DFT-PBE predicts that Al3PNSb (Imm2) has a unit cell volume (Z = 2) of 228.2 Å³.
r2SCAN+rVV10 predicts that hexagonal Al$_2$ScB$_6$ (#191) has a unit cell volume (9 atoms) of 80.28 Å³ and a volume per atom of 8.920 Å³.
DFT-r2SCAN predicts that orthorhombic Tl$_3$SeF (#63) has a unit cell volume (Z = 4) of 547.4 Å³.
BEEF-vdW predicts that TiNiSi2 (Pmn21) has a unit cell volume of 104.6 Å³ and a number of formula units Z of 2.
r2SCAN+rVV10 predicts that Ga2SbAs (Pmn21) has a unit cell volume of 203.4 Å³, a number of atoms in the cell of 8 and a volume per atom of 25.43 Å³.
DFT-r2SCAN predicts that MnNiZn (Cmcm) has a unit cell volume (Z = 4) of 150.2 Å³.
DFT-PBEsol predicts that trigonal PtAl$_2$ (platinum dialuminide) (#164) has a unit cell volume of 45.78 Å³ and a number of atoms in the cell of 3.
DFT-PBE gives trigonal CuAuInSb (#156) a unit cell volume of 85.59 Å³ and a number of formula units Z of 1.
DFT-r2SCAN predicts that BiSbIn2S6 (Pm) has a unit cell volume (10 atoms) of 254.5 Å³.
r2SCAN+rVV10 gives tetragonal Bi$_2$VLu (#129) a unit cell volume of 233.8 Å³ and a number of formula units Z of 2.
DFT-PBE predicts that monoclinic ordered Ge$_{0.125}$Si$_{0.875}$ (#6) has a unit cell volume of 332.6 Å³ and a number of atoms in the cell of 16.
DFT (LDA) gives C14 Os$_2$Y (#194) a unit cell volume of 206.5 Å³, a number of formula units Z of 4 and a volume per atom of 17.21 Å³.